Task: estimate the LDA result for MnI2 (C2/m).
Answer: unit-cell volume 185.2 Å³ and number of formula units Z 2

Task: estimate the r2SCAN+rVV10 result for CsKGeSe₂S (C2/m, no. 12).
Answer: unit cell volume 777.1 Å³ and number of formula units Z 4

Q: What does r2SCAN give for α-CdP₂?
A: The cell volume is 280.1 Å³ and the number of formula units Z is 4.

Task: estimate the PBE+D2 result for Mn₂PI (P6̄m2, no. 187) (remark: not the ground state).
Answer: unit cell volume 73.03 Å³ and number of atoms in the cell 4